DFT results

V2IrAl (F-43m) by r²SCAN → intensity reflection coefficient at 450 nm 60 %, intensity reflection coefficient at 550 nm 55 %, intensity reflection coefficient at 633 nm 51 %, intensity reflection coefficient at 650 nm 51 %
hexagonal PdSrAs(10-12) surface (P63/mmc, no. 194), PdAs termination above 2 Sr by r²SCAN → directionally averaged tensile surface stress 0.4 N/m
tetragonal IrRhFeNb (I-4m2, no. 119) by r2SCAN + SOC → magneto-crystalline anisotropy energy density K_MCA 1.83 MJ/m³, magnetic anisotropy energy (MAE) 0.66 meV per magnetic atom
orthorhombic CuLaSi2 (Cmcm, no. 63) by r2SCAN with the coupling to phonons → electronic heat capacity coefficient γ_el (r2SCAN functional) 3.38 mJ/(mol K²)
tetragonal Cu2La2CaO6 (I4/mmm, no. 139), neutral copper vacancy defect (VCu), Cu-rich limit by r²SCAN → E_f (unrelaxed) 2.58 eV
tetragonal Fe9PdPt2 (P4/mmm, no. 123) by GGA-PBEsol → density of states within about 0.4 eV of the Fermi energy 1.219 states/eV per atom, electron spin polarization in an energy window around E_F -33.73 %, maximum spin magnetic moment on a single atom 2.637 μB
cubic ZnAgScY (F-43m, no. 216) by AM05 → density of states within about 0.2 eV of the Fermi energy 0.989 states/eV per atom, average Fermi velocity 3.145 10⁵ m/s
tetragonal MgCuF4 (I4/mcm, no. 140) by r2SCAN+U → energy above the hull (EAH) 76 meV per atom, calculated density 4.37 g/cm3